Computed values

Formula	Space group	Theory	Result
Rb3Gd(BO3)2	P-3m1, no. 164	DFT (r2SCAN)	hole effective mass in the ab plane 1.7 m_0
C3H7O8Yb	P-1, no. 2	r²SCAN+rVV10	hole mass 13° off the bc-plane normal 33 m_0; hole mass mh at 14 degrees from [01−1] 44 m_0